First-principles data

r2SCAN+rVV10 gives Co2MnNiB2 (Fmm2) a unit cell volume of 214.3 Å³, a number of atoms in the cell of 24 and a volume per atom of 8.928 Å³.

SevenNet-l3i5 (machine-learned potential) gives VCoNiSi₆ (I4mm) a unit cell volume (18 atoms) of 248.7 Å³.

r2SCAN predicts that La6CuCd (P-6) has a unit cell volume (Z = 1) of 250.4 Å³ and a volume per atom of 31.30 Å³.

BEEF-vdW gives α-AgGaO₂ a volume of the unit cell (hexagonal axes) of 153.1 Å³, a number of formula units Z of 3 and a volume per atom of 12.76 Å³.

r2SCAN gives MgTa2C (P63/mmc) a unit cell volume of 125.0 Å³, a number of atoms in the cell of 8 and a volume per atom of 15.63 Å³.

PBEsol predicts that ScInN₂ (I4₁/amd) has a volume of the conventional unit cell of 190.8 Å³ and a number of atoms in the cell of 16.

LDA gives BeS (P4/nmm) a unit cell volume (Z = 2) of 60.02 Å³.

PBE+D3 gives AgI (Fm-3m) a volume of the unit cell of 223.1 Å³, a number of formula units Z of 4 and a volume per atom of 27.89 Å³.

MACE-MPA-0 (machine-learned potential) predicts that NbRuCoAg (Pmmm) (remark: doubtful: it relaxed to a cell whose proportions differ from the given one's by over 8%) has a conventional cell volume (4 atoms) of 59.23 Å³.

LDA gives PbZnSeTe (R3m) a unit cell volume (hexagonal axes) of 366.2 Å³ and a number of formula units Z of 3.

AM05 gives Pd₃In₂ (P3̄m1) a unit cell volume (Z = 1) of 92.23 Å³ and a volume per atom of 18.45 Å³.

r2SCAN predicts that Ta₂CuB₂ (C2/m) has a unit cell volume of 902.4 Å³, a number of formula units Z of 16 and a volume per atom of 11.28 Å³.

PET-OMat-S (machine-learned potential) predicts that La₄Zn₄AsP₃ (Imm2) has a unit cell volume of 517.6 Å³ and a number of formula units Z of 2.

r2SCAN predicts that CaCu₂Al₃ (P6/mmm) has a conventional cell volume (Z = 1) of 101.6 Å³.

SevenNet-l3i5 (machine-learned potential) gives wurtzite GaP a unit cell volume of 83.69 Å³ and a number of formula units Z of 2.

revPBE+D3 gives rock-salt CsCl (Fm-3m) a volume of the unit cell of 366.7 Å³ and a number of formula units Z of 4.